First-principles data

At the r2SCAN and r2SCAN+rVV10 level, CsS₂Tb [#166] shows a static relative permittivity of 11.8.
According to r2SCAN+D3(BJ), FrLuS₂ [#194] has a static relative permittivity of 11.7.
At the PBEsol level, Au₂S₃SeSnZn [#1] (remark: doubtful) shows a static relative permittivity of 16.8.
According to r2SCAN, Bi₃CuS₆Sr [#26] has a static relative permittivity of 76.3.
At the r2SCAN and r2SCAN+rVV10 level, Ag₂GeS₂Te [#44] shows a static relative permittivity of 12.2.
At the PBEsol level, Ca2MgAl2Se6 [P1] shows a static relative permittivity of 8.7.
According to r2SCAN+rVV10, zinc-blende BeTe has a static relative permittivity of 8.1.
At the r2SCAN level, α-N₅P₃ [#15] shows a static relative permittivity of 8.0. In experiments on N5P3 (amorphous), the static permittivity is 4.4 (film, 298 K, plasma-deposited, independent of frequency).
At the r2SCAN level, AgOPTh [#129] shows a static relative permittivity of 40.1.
At the r2SCAN and r2SCAN+rVV10 level, KSe3 [C2] shows a static relative permittivity of 12.4.
At the PBEsol level, ordered Cs₀.₄Li₀.₆I [#12] (pressurized to 6 GPa) shows a static relative permittivity of 7.4.
According to PBEsol, LaOSe [#139] (remark: doubtful) has a static relative permittivity of 14.2.